Computed values

Compound; Symmetry; Theory; Magnetic moment [μB per formula unit]
Zn3BN3; P63/mmc; r2SCAN+rVV10; 0.00